When B2MnMo2 [#127] is calculated with DFT-r2SCAN, the shear modulus is 191 GPa, the Young's modulus is 466 GPa, the Poisson ratio is 0.22, the density is 8.36 g/cm³, the hydrostatic bulk modulus is 276 GPa and the universal anisotropy index is 0.15.

When Ru2Y [#194] is calculated with DFT-r2SCAN, the shear modulus is 41 GPa and the Young's modulus is 115 GPa.

We ran DFT-r2SCAN on CrV8 [#139] and found that its shear modulus is 41 GPa and its Young's modulus is 112 GPa.

We ran DFT-r2SCAN on GaLa2Pd [#11] and found that its shear modulus is 19 GPa and its Young's modulus is 51 GPa.

We ran DFT-r2SCAN on Dy2O6TiZn [#6] and found that its shear modulus is 56 GPa and its Young's modulus is 148 GPa.

When C6H8Ag2N4O6S [#2] is calculated with r²SCAN+rVV10, the shear modulus is 10.2 GPa, the Young's modulus is 27.5 GPa, the Poisson ratio is 0.35, the density is 2.89 g/cm³, the hydrostatic bulk modulus is 22.1 GPa and the universal anisotropy index is 6.8.

When Fe6Ga6Y [#71] is calculated with DFT-r2SCAN, the shear modulus is 71.4 GPa, the Young's modulus is 180 GPa, the Poisson ratio is 0.26, the density is 7.57 g/cm³, the hydrostatic bulk modulus is 127 GPa and the universal anisotropy index is 0.36.

We ran DFT-r2SCAN on La5Sc4Au4 [I4/m] and found that its shear modulus is 17.3 GPa, its Young's modulus is 46.6 GPa, its Poisson ratio is 0.35, its density is 7.80 g/cm³, its hydrostatic bulk modulus is 51.0 GPa and its universal anisotropy index is 0.52.

We ran r²SCAN+rVV10 on BaZnBiAs [I4/mmm] and found that its shear modulus is 28.7 GPa, its Young's modulus is 71.5 GPa, its Poisson ratio is 0.24, its density is 7.19 g/cm³, its hydrostatic bulk modulus is 45.8 GPa and its universal anisotropy index is 0.35.

When Nd4O5Se [#164] is calculated with DFT-r2SCAN, the shear modulus is 51 GPa and the Young's modulus is 135 GPa.

When Al4Fe8U [#139] is calculated with DFT-r2SCAN, the shear modulus is 63.3 GPa, the Young's modulus is 162 GPa, the Poisson ratio is 0.28, the density is 7.29 g/cm³, the hydrostatic bulk modulus is 124 GPa and the universal anisotropy index is 0.80.

When Mg31O32Zn [#221] is calculated with DFT-r2SCAN, the shear modulus is 133 GPa, the Young's modulus is 315 GPa, the Poisson ratio is 0.19, the density is 3.71 g/cm³, the hydrostatic bulk modulus is 168 GPa and the universal anisotropy index is 0.17.

We ran DFT-r2SCAN on BaNa2Si4 [#46] and found that its shear modulus is 16.4 GPa, its Young's modulus is 41.2 GPa, its Poisson ratio is 0.26, its density is 2.67 g/cm³, its hydrostatic bulk modulus is 28.5 GPa and its universal anisotropy index is 0.16.

We ran DFT-r2SCAN on Ga2Sc3Zn [#123] and found that its shear modulus is 48.0 GPa, its Young's modulus is 121 GPa, its Poisson ratio is 0.26, its density is 5.07 g/cm³, its hydrostatic bulk modulus is 84.5 GPa and its universal anisotropy index is 2.1.

When chromium titanium aluminum carbide [#194] is calculated with DFT-r2SCAN, the shear modulus is 136 GPa and the Young's modulus is 321 GPa. Experiment gives it a shear modulus of 133 GPa (ceramic) and a Young's modulus of 315 GPa (ceramic).

When Ba4Ga2H2Li2P4S2Sr [#44] is calculated with DFT-r2SCAN, the shear modulus is 21 GPa and the Young's modulus is 55 GPa.

When InO6Y3 [#148] is calculated with DFT-r2SCAN, the shear modulus is 61.6 GPa, the Young's modulus is 163 GPa, the Poisson ratio is 0.32, the density is 5.48 g/cm³, the hydrostatic bulk modulus is 152 GPa and the universal anisotropy index is 0.25.

We ran r²SCAN+rVV10 on C13H10ClNO3S [P-1] and found that its shear modulus is 6.7 GPa, its Young's modulus is 17.3 GPa, its Poisson ratio is 0.29, its density is 1.65 g/cm³, its hydrostatic bulk modulus is 13.6 GPa and its universal anisotropy index is 0.85.

We ran DFT-r2SCAN on CCo2GaMn [#123] and found that its shear modulus is 82.8 GPa, its Young's modulus is 209 GPa, its Poisson ratio is 0.26, its density is 7.63 g/cm³, its hydrostatic bulk modulus is 144 GPa and its universal anisotropy index is 0.64.

We ran DFT-r2SCAN on Na2O3Pd [#12] and found that its shear modulus is 63.1 GPa, its Young's modulus is 158 GPa, its Poisson ratio is 0.25, its density is 5.04 g/cm³, its hydrostatic bulk modulus is 106 GPa and its universal anisotropy index is 0.49. As measured, Na2O3Pd (hexagonal, α-NaFeO2 type, R-3m) has a density of 4.92 g/cm³ (X-ray density, X-ray diffraction).

When LiRuGa2 [Fm-3m] is calculated with DFT-r2SCAN, the shear modulus is 46.3 GPa, the Young's modulus is 124 GPa, the Poisson ratio is 0.34, the density is 7.61 g/cm³, the hydrostatic bulk modulus is 132 GPa and the universal anisotropy index is 6.2.

When B3CoMn [#63] is calculated with DFT-r2SCAN, the shear modulus is 165 GPa and the Young's modulus is 404 GPa.

We ran DFT-r2SCAN on Ti3Fe5Co4Si4 [Fm-3m] and found that its shear modulus is 123 GPa and its Young's modulus is 311 GPa.

When InSbSe [#11] is calculated with r²SCAN+rVV10, the shear modulus is 19 GPa and the Young's modulus is 46 GPa.